Calculated properties

| Compound | Symmetry | Method | Result |
|---|---|---|---|
| FeCo2Ir | Fm-3m | r²SCAN | energy above hull 54 meV/atom; cohesive energy 5.37 eV/atom; states at Fermi level 0.82 per eV per atom; unenhanced Sommerfeld coefficient 7.76 mJ/(mol K²); density 12.27 g/cm³; formation energy with spin-orbit coupling -0.065 eV/atom |
| SrCa3Si2 | Pmc2_1, orthorhombic | r²SCAN | isochoric heat capacity (50 K) 43.8 J/(mol K); isochoric heat capacity (100 K) 97.2 J/(mol K); isochoric heat capacity (200 K) 132.6 J/(mol K); isochoric heat capacity (298 K) 141.6 J/(mol K); isochoric heat capacity (600 K) 147.6 J/(mol K); isochoric heat capacity (1000 K) 148.8 J/(mol K) |
| Ti5VPd4 | P4/mmm, tetragonal | r²SCAN | energy above hull 39 meV/atom; cohesive energy 4.88 eV/atom; states at Fermi level 0.87 per eV per atom; unenhanced Sommerfeld coefficient 20.4 mJ/(mol K²); density 7.71 g/cm³ |
| Ba2MgIn2Sb4 | C2/m | r2SCAN+rVV10 | energy above hull 63 meV/atom; cohesive energy 3.25 eV/atom; states at Fermi level 0.22 per eV per atom; unenhanced Sommerfeld coefficient 4.68 mJ/(mol K²); density 5.93 g/cm³; formation energy with spin-orbit coupling -0.721 eV/atom |
| Sc5Pt4Sn | P4/mmm, tetragonal | r²SCAN | energy above hull 55 meV/atom; cohesive energy 5.77 eV/atom; states at Fermi level 0.56 per eV per atom; unenhanced Sommerfeld coefficient 13.1 mJ/(mol K²); density 9.94 g/cm³; formation energy with spin-orbit coupling -1.137 eV/atom |
| LaYRu4 | R3m, rhombohedral | r²SCAN | energy above hull 77 meV/atom; cohesive energy 5.70 eV/atom; states at Fermi level 1.02 per eV per atom; unenhanced Sommerfeld coefficient 14.40 mJ/(mol K²); density 9.52 g/cm³ |
| BaTl2 | P6_3/mmc, hexagonal | r²SCAN | energy above hull 0.0 meV/atom; cohesive energy 2.58 eV/atom; states at Fermi level 0.12 per eV per atom; unenhanced Sommerfeld coefficient 0.84 mJ/(mol K²); density 8.73 g/cm³; formation energy with spin-orbit coupling -0.566 eV/atom |
| La2NiZn | P2_1/m, monoclinic | r2SCAN, harmonic | ratio of the lowest phonon gap's upper edge to its lower (1 if there is no gap) by r2SCAN 1.08; zero-point energy by r2SCAN 18.8 meV per atom; vibrational entropy at 298 K by r2SCAN 182.0 J/(mol K) |
| TaMoCo4Al2 | P4/mmm | PBEsol+DMFT | electronic heat capacity coefficient γ 62.592 mJ/(mol K²) |
| CsCuIrCl6 | P312, trigonal | PBEsol+DMFT | electronic heat capacity coefficient γ 46.026 mJ/(mol K²) |
| Ge3SiO8 | P2/m | r²SCAN | lowest optical phonon at the zone centre (negative if imaginary) 166.5 cm⁻¹; mean linear thermal expansion coefficient at 300 K 4.603 10⁻⁶/K; mean Grüneisen parameter at 300 K 1.201; heat capacity at constant pressure at 300 K 194.4 J/(mol K); entropy at 298.15 K 146.9 J/(mol K) |
| Sc3CPb | Pm-3m, cubic | PET-OMAD-S (machine-learned potential) | lowest optical phonon at the zone centre (negative if imaginary) 125.5 cm⁻¹; mean linear thermal expansion coefficient at 300 K 9.327 10⁻⁶/K; mean Grüneisen parameter at 300 K 1.380; heat capacity at constant pressure at 300 K 109.95 J/(mol K); entropy at 298.15 K 136.35 J/(mol K) |